First-principles data

According to DFT (PBEsol), InGa3NAs3 in P3m1, trigonal has a cell volume per atom of 21.0 Å³ per atom. At the DFT (r2SCAN) level, Sr2YPd4Ga3 in P-4m2, tetragonal shows a bulk modulus B of 77 GPa. According to hybrid DFT (HSE06), K2BiScSe4 in P2/m has a computed Eg of 2.37 eV. According to hybrid DFT (HSE06), BaMnO2 in P3121, trigonal has a computed Eg of 1.89 eV. According to r2SCAN+rVV10, FrInSe in Cmcm, orthorhombic has a cell volume per atom of 36.8 Å³ per atom. According to DFT (r2SCAN), Na2LiAg2AuC6 in C2, monoclinic has a density ρ of 3.802 g/cc, an average nearest-neighbor distance of 1.742 Å, a unit-cell edge length a of 11.25 Å, a lattice parameter b of 7.192 Å, a lattice parameter c of 6.727 Å and a ∠(a, c) of the conventional cell of 120.4 degrees. At the r2SCAN+rVV10 level, zinc substituting for indium in Mg2In3GaO8 in R-3m, rhombohedral (1 in 12) shows a net spin magnetic moment per cell of 1 μ_B and a largest local magnetic moment (spin contribution) of 0.126 μ_B. According to r2SCAN+U+rVV10, CdMnBr4 in R-3m has an energy separation between the spin-up and spin-down valence band maxima of 0.53 eV and an energy separation between the spin-up and spin-down conduction band minima of 0.15 eV. According to DFT (r2SCAN), GeSn4C in Cm (at 1.5 GPa) has a lowest optical phonon frequency at Γ (imaginary shown as negative) of 35.56 cm^-1. At the DFT (r2SCAN) level, Mg3TiPt4 in P4/mmm, tetragonal shows a Ti-3d N(EF) per eV per Ti atom of 1.28 and a Pt-5d N(EF) per eV per Pt atom of 0.20. According to HSEsol, InAuSn in F-43m, cubic has a lowest optical phonon frequency at Γ (imaginary shown as negative) of 117.2 cm^-1. According to r2SCAN+U, Ag6NiF8 in R-3, rhombohedral (remark: without LO-TO splitting) has a highest-frequency Γ mode without LO–TO splitting of 430 cm^-1.